Calculated properties

With r²SCAN, we obtain for tetragonal Cr1 Rh3 Ti4 (space group P4/mmm) an abs. cross section per particle volume (small sphere in water, 400–700 nm) of 11 μm²/μm³ and an abs. cross section per particle volume (small sphere in water, 700–1350 nm) of 5.1 μm²/μm³. With r²SCAN, we obtain for Sc6Rh7Ga16 (space group Fm-3m) an abs. cross section per particle volume (small sphere in water, 400–700 nm) of 18 μm²/μm³ and an abs. cross section per particle volume (small sphere in water, 700–1350 nm) of 6.0 μm²/μm³. With r²SCAN, we obtain for trigonal Hf3 P2 Sb2 Zr1 (space group P3m1) an abs. cross section per particle volume (small sphere in water, 400–700 nm) of 13 μm²/μm³ and an abs. cross section per particle volume (small sphere in water, 700–1350 nm) of 5.7 μm²/μm³. Calculations on Y4GaTe3 (space group Cmmm) with r2SCAN+rVV10 yield an abs. cross section per particle volume (small sphere in water, 400–700 nm) of 17 μm²/μm³ and an abs. cross section per particle volume (small sphere in water, 700–1350 nm) of 10 μm²/μm³. With r²SCAN, we obtain for orthorhombic Pd1 Pt4 W1 (space group Pmmm) an abs. cross section per particle volume (small sphere in water, 400–700 nm) of 9.1 μm²/μm³ and an abs. cross section per particle volume (small sphere in water, 700–1350 nm) of 2.6 μm²/μm³. Calculations on tetragonal La2 N1 Sb1 (space group P4/nmm) with r2SCAN+rVV10 yield an abs. cross section per particle volume (small sphere in water, 400–700 nm) of 8.4 μm²/μm³ and an abs. cross section per particle volume (small sphere in water, 700–1350 nm) of 2.5 μm²/μm³.